Simulation summary

When calcium titanium tin oxide (Ca<sub>2</sub>TiSn<sub>2</sub>O<sub>8</sub>) (C2/m, #12) is calculated with r2SCAN+rVV10, the calculated direct gap E<sub>g</sub>^dir is 3.29 eV.
When Tl2DyBiSe4 (P2/m) is calculated with HSE (remark: 4f levels left out), the calculated direct gap E<sub>g</sub>^dir is 1.57 eV.
When cesium osmium fluoride (Cs<sub>2</sub>OsF<sub>6</sub>) (I4/mmm, #139) is calculated with HSE, the calculated direct gap E<sub>g</sub>^dir is 2.35 eV.
We ran HSE on C<sub>24</sub>H<sub>34</sub>N<sub>4</sub>O<sub>6</sub> (P-1, #2) and found that its calculated direct gap E<sub>g</sub>^dir is 4.37 eV and its calculated SOC-corrected band gap is 4.37 eV.
We ran HSE on Ca4HfN4 (P-1) and found that its calculated direct gap E<sub>g</sub>^dir is 2.28 eV, its calculated SOC-corrected band gap is 2.15 eV and its calculated lowest direct bandgap including spin-orbit interaction is 2.27 eV.
We ran HSE on NaMnFe<sub>2</sub>(PO<sub>4</sub>)<sub>3</sub> (C2/c, #15) and found that its calculated direct gap E<sub>g</sub>^dir is 2.61 eV.
We ran HSE on Cs<sub>2</sub>SO<sub>3</sub> (P-3m1, #164) and found that its calculated direct gap E<sub>g</sub>^dir is 5.65 eV and its calculated SOC-corrected band gap is 5.57 eV.
We ran HSE on francium rubidium zinc oxide (FrRb<sub>5</sub>Zn<sub>2</sub>O<sub>5</sub>) (Cm, #8) and found that its calculated direct gap E<sub>g</sub>^dir is 2.93 eV, its calculated SOC-corrected band gap is 2.85 eV and its calculated lowest direct bandgap including spin-orbit interaction is 2.93 eV.
We ran rev-vdW-DF2 on tantalum chloride (TaCl<sub>4</sub>) (C2/m, #12) and found that its calculated direct gap E<sub>g</sub>^dir is 1.12 eV.
When lithium barium iron nitride (Li<sub>3</sub>BaFeN<sub>3</sub>) (R-3, #148) is calculated with HSE, the calculated direct gap E<sub>g</sub>^dir is 2.46 eV.
When C<sub>7</sub>H<sub>3</sub>Br<sub>2</sub>N (C2/m, #12) is calculated with HSE, the calculated direct gap E<sub>g</sub>^dir is 4.18 eV and the calculated SOC-corrected band gap is 4.12 eV.
We ran HSE on K2HgMnCl6 (P-1) and found that its calculated direct gap E<sub>g</sub>^dir is 2.37 eV and its calculated SOC-corrected band gap is 2.36 eV.